## BaInAlTe4 (P4/nbm)
r²SCAN results
cell volume (Z = 2): 535.2 Å³

## Tl2MnSiS4 (I-42m)
HSE results
cell volume (Z = 2): 391.5 Å³

## intermetallic LiMg7 (Im-3m)
GGA-PBEsol results
cell volume (16 atoms): 350.2 Å³

## PbYAgS2Se (Cmcm)
PET-OMAD-S (machine-learned potential) results
cell volume (Z = 4): 552.1 Å³